Computed values

PET-OMat-S (machine-learned potential) gives ilmenite-type ZnTiO3 (R-3) a unit cell volume (hexagonal axes) of 321.0 Å³, a number of atoms in the cell of 30 and a volume per atom of 10.70 Å³.

PET-OMat-S (machine-learned potential) gives ordered PtIn1.5Ga0.5 (Pn-3m) a conventional cell volume (12 atoms) of 259.6 Å³ and a volume per atom of 21.64 Å³.

PBEsol predicts that half-Heusler SnPdHf has a unit cell volume of 247.6 Å³ and a number of atoms in the cell of 12.

PBEsol predicts that ordered CoIn0.2Al0.8 (P4/mmm) has a cell volume V (10 atoms) of 119.1 Å³ and a volume per atom of 11.91 Å³.

GFN1-xTB (tight binding) predicts that CuAu-ordered In0.5Ga0.5P has a unit cell volume (4 atoms) of 96.24 Å³.

PBEsol predicts that Ti2Rh5Cu2Al5 (P4mm) has a unit cell volume (Z = 1) of 188.0 Å³.

MS2 predicts that Pt3Mg (Pm-3m) has a unit-cell volume (Z = 1) of 59.20 Å³ and a volume per atom of 14.80 Å³.

PBEsol gives Ti2Ta2S6TeSe (Cm) a unit cell volume of 482.5 Å³ and a number of formula units Z of 2.